Computed values

crystal, space group, theory, result
indium gallium scandium antimonide InGa5ScSb7, R3m, r²SCAN, unit cell volume (hexagonal axes) 1290 Å³; number of atoms in the cell 42
strontium calcium gold nitride SrCaAuN, Cmcm, r²SCAN, cell volume 346.7 Å³; number of atoms in the cell 16